formula, space group, theory, result
AuIrF6, P-1, r2SCAN+rVV10, size of the spin moment per gold atom with spin-orbit interaction included 0.47 μB
RbNa2BiCl6, R3, r2SCAN+rVV10, mean atomic volume 29 Å³ per atom